r2SCAN predicts that Co3Sn2S2 [R-3m] has a formation energy of -0.3 eV per atom.

r2SCAN predicts that intermetallic Ti3MnFe2 [P4/mmm] (remark: doubtful: it includes the strain energy of another functional's geometry) has a formation energy of -0.2 eV per atom.